Simulation summary

double perovskite K2NaGaF6 by r2SCAN+rVV10 => volume of the unit cell 543.6 Å³, number of formula units Z 4, volume per atom 13.59 Å³
FeGa2S5 (Pmn21) by HSE06+D3 => conventional cell volume 320.0 Å³, number of atoms in the cell 16
AgPbBr3 (Pm) by DFT (r2SCAN) => cell volume V 184.8 Å³, number of formula units Z 1
Ca3PbF8 (Cmmm) by DFT (PBE) => unit cell volume (Z = 2) 359.0 Å³
CoZrNi2Si4 (Pmm2) by PET-OMat-S (machine-learned potential) (remark: doubtful: it relaxed to a cell whose proportions differ from the given one's by over 8%) => unit cell volume 104.6 Å³, number of atoms in the cell 8, volume per atom 13.07 Å³
HgAl2Te4 (I-4) by MACE-MPA-0+D3(BJ) (machine-learned potential) => unit-cell volume (Z = 2) 450.3 Å³, volume per atom 32.17 Å³
Ru2CuAg (Pmmm) by DFT-LDA => unit-cell volume (Z = 1) 54.00 Å³
NaCaInBr6 (P-31c) by r2SCAN+rVV10 => unit cell volume (18 atoms) 553.0 Å³